Simulation summary

crystal; space group; system; method; result
AuCuPt2Sc4; R-3m; -; r²SCAN; "5d orbital population per Au atom (occupied states) 9.6; occupied Au 5d band center relative to the Fermi level -5.45 eV"
P63mc BeO(10-10) on R-3m RbHoS2(0001), fit 2; -; -; r²SCAN+rVV10; "W_sep 0.188 J/m^2; shortest nearest-neighbor distance across the interface 3.10 Å; interface dipole potential 0.299 eV"
Li3AmAs2; P-3m1; -; r²SCAN; magnitude of the Am spin magnetic moment with spin-orbit coupling 5.95 μB
ZnAgLa2; Fm-3m; -; r²SCAN; "bare intraband plasma frequency ħω_p 4.36 eV; lowest plasmon frequency 4.79 eV; photon-energy span of the clear window above the plasmon 0.00 eV; localized surface plasmon resonance quality factor −ε_1/ε_2 at 633 nm 0.27; total solar absorptance of an opaque surface 40 %; visible transmittance T_vis at a film thickness of 10 nm 27 %"
BiSrSb; P21/m; -; r²SCAN+rVV10; cell volume per atom 32.9 Å³/atom
Na3BrI2; Cm; P1 order; PET-OMat-S (machine-learned potential); B_0 12 GPa
Mn3Ni3S8; R-3m; -; r²SCAN; B_0 74 GPa
RbKNiBr4; P21/m; -; r²SCAN+U+rVV10; "magnetic transition temperature (MFA) 13 K; Weiss constant θ -14 K"